Calculations on B19 TiAu (Pmma) with r2SCAN meta-GGA yield a dω_max/dP of 2.1 cm-1/GPa, a Grüneisen parameter γi of the highest-wavenumber mode of 1.50, a minimum Grüneisen coefficient of vibrational modes with wavenumbers of at least 50 cm-1 of 0.4 and a K of 145 GPa.

With r2SCAN meta-GGA, we obtain for NaCuZr2F11 (P-1) a dω_max/dP of 4.9 cm-1/GPa, a Grüneisen parameter γi of the highest-wavenumber mode of 0.27 and a K of 35 GPa.

With r2SCAN+U, we obtain for Ba3CaFe2O9 (P6_3/mmc) a dω_max/dP of 8.3 cm-1/GPa, a Grüneisen parameter γi of the highest-wavenumber mode of 1.22, a minimum Grüneisen coefficient of vibrational modes with wavenumbers of at least 50 cm-1 of 0.54 and a K of 111 GPa.

Calculations on Al2O3 (alumina) (Pna2_1) with r2SCAN meta-GGA yield a dω_max/dP of 4.2 cm-1/GPa, a Grüneisen parameter γi of the highest-wavenumber mode of 1.02, a minimum Grüneisen coefficient of vibrational modes with wavenumbers of at least 50 cm-1 of 0.28 and a K of 222 GPa. When Al2O3 (phase not stated) is measured, the bulk modulus is 253 GPa.